Calculated properties

r2SCAN predicts that orthorhombic Dy2Rh3Si5 [Ibam, orthorhombic] has an average net Bader charge per Dy atom of 1.65 e, an average net Bader charge per Rh atom of -1.36 e and an average net Bader charge per Si atom of 0.16 e.
r2SCAN+rVV10 gives Tl3Pb2CeTe6 [C2/m] an average net Bader charge per Tl atom of 0.47 e, an average net Bader charge per Pb atom of 0.75 e, an average net Bader charge per Ce atom of 1.66 e and an average net Bader charge per Te atom of -0.76 e.
r2SCAN predicts that CuAsS2 [Pna21] has an average net Bader charge per Cu atom of 0.57 e, an average net Bader charge per As atom of 0.82 e and an average net Bader charge per S atom of -0.70 e.
r2SCAN+rVV10 gives triclinic RbGeTe3 [P-1, triclinic] an average net Bader charge per Rb atom of 0.80 e, an average net Bader charge per Ge atom of 0.43 e and an average net Bader charge per Te atom of -0.41 e.
r2SCAN predicts that tetragonal YCoGe [P4/nmm, tetragonal] has an average net Bader charge per Y atom of 1.59 e, an average net Bader charge per Co atom of -0.39 e and an average net Bader charge per Ge atom of -1.21 e.
r2SCAN+U gives triclinic Na2Cu2Si4O11 [P-1, triclinic] an average net Bader charge per Na atom of 0.90 e, an average net Bader charge per Cu atom of 1.27 e, an average net Bader charge per Si atom of 3.33 e and an average net Bader charge per O atom of -1.61 e.
r2SCAN gives rhombohedral YScAsSe [R3m, rhombohedral] an average net Bader charge per Y atom of 1.68 e, an average net Bader charge per Sc atom of 1.66 e, an average net Bader charge per As atom of -1.90 e and an average net Bader charge per Se atom of -1.44 e.
r2SCAN predicts that tetragonal Ca2GeN2 [P4_2/mbc, tetragonal] has an average net Bader charge per Ca atom of 1.46 e, an average net Bader charge per Ge atom of 0.66 e and an average net Bader charge per N atom of -1.79 e.
r2SCAN gives tetragonal Co5InGa4 [P4/mmm, tetragonal] an average net Bader charge per Co atom of -0.31 e, an average net Bader charge per In atom of 0.32 e and an average net Bader charge per Ga atom of 0.31 e.
r2SCAN gives trigonal CaCd2As2 [P-3m1, trigonal] an average net Bader charge per Ca atom of 1.46 e, an average net Bader charge per Cd atom of 0.50 e and an average net Bader charge per As atom of -1.24 e.
r2SCAN predicts that orthorhombic Pd4GaBi [Pmna, orthorhombic] has an average net Bader charge per Pd atom of -0.29 e, an average net Bader charge per Ga atom of 0.68 e and an average net Bader charge per Bi atom of 0.49 e.
r2SCAN predicts that tetragonal MgNiPd6 [P4/mmm, tetragonal] has an average net Bader charge per Mg atom of 1.62 e, an average net Bader charge per Ni atom of 0.39 e and an average net Bader charge per Pd atom of -0.33 e.
r2SCAN predicts that tetragonal Sc4MnRh5 [P4/mmm, tetragonal] has an average net Bader charge per Sc atom of 1.57 e, an average net Bader charge per Mn atom of 0.75 e and an average net Bader charge per Rh atom of -1.41 e.
r2SCAN gives Zr2ZnGa3 [Fmmm] an average net Bader charge per Zr atom of 1.33 e, an average net Bader charge per Zn atom of -0.50 e and an average net Bader charge per Ga atom of -0.72 e.
r2SCAN predicts that cubic CoIrGa2 [Fm-3m, cubic] has an average net Bader charge per Co atom of 0.05 e, an average net Bader charge per Ir atom of -1.36 e and an average net Bader charge per Ga atom of 0.65 e.
r2SCAN+U+rVV10 gives monoclinic Rb2FeI4 [P2_1, monoclinic] an average net Bader charge per Rb atom of 0.84 e, an average net Bader charge per Fe atom of 1.01 e and an average net Bader charge per I atom of -0.67 e.
r2SCAN predicts that orthorhombic NiPd3Sb2 [Ibam, orthorhombic] has an average net Bader charge per Ni atom of 0.01 e, an average net Bader charge per Pd atom of -0.28 e and an average net Bader charge per Sb atom of 0.41 e.
r2SCAN gives orthorhombic NaCaVO4 [Cmcm, orthorhombic] an average net Bader charge per Na atom of 0.89 e, an average net Bader charge per Ca atom of 1.63 e, an average net Bader charge per V atom of 2.24 e and an average net Bader charge per O atom of -1.19 e.
r2SCAN predicts that triclinic GeAs2O7 [P-1, triclinic] has an average net Bader charge per Ge atom of 2.66 e, an average net Bader charge per As atom of 2.89 e and an average net Bader charge per O atom of -1.21 e.
r2SCAN predicts that tetragonal AgGa8Al2 [P4/mmm, tetragonal] has an average net Bader charge per Ag atom of -0.25 e, an average net Bader charge per Ga atom of -0.14 e and an average net Bader charge per Al atom of 0.70 e.
r2SCAN predicts that tetragonal LaPdSi3 [I4mm, tetragonal] has an average net Bader charge per La atom of 1.56 e, an average net Bader charge per Pd atom of -1.16 e and an average net Bader charge per Si atom of -0.13 e.
r2SCAN gives ZrTi2Mn9 [C2/m] an average net Bader charge per Zr atom of 1.44 e, an average net Bader charge per Ti atom of 1.20 e and an average net Bader charge per Mn atom of -0.43 e.
r2SCAN predicts that HoRu2Ge2 [I4/mmm] has an average net Bader charge per Ho atom of 1.72 e, an average net Bader charge per Ru atom of -0.67 e and an average net Bader charge per Ge atom of -0.19 e.
r2SCAN+rVV10 predicts that hexagonal Fe2Ga2S5 [P6_3/mmc, hexagonal] has an average net Bader charge per Fe atom of 1.09 e and an average net Bader charge per S atom of -0.95 e.